| Crystal | Symmetry | Case | Method | Volume [Å³ per atom] |
|---|---|---|---|---|
| InAl3P3As | No. 8 | - | HSE | 22.3 |
| ThNF | No. 166 | - | GGA-PBEsol | 15.3 |
| Nb2VNi | No. 40 | - | HSE | 14.9 |
| As8Te3 | No. 166 | under 0.5 GPa | r²SCAN+D3(BJ) | 23.8 |